Calculated properties

Ga₂HfSe₂S₂ (space group P-3m1, no. 164) | r²SCAN | magnetic moment: 0.00 μB per formula unit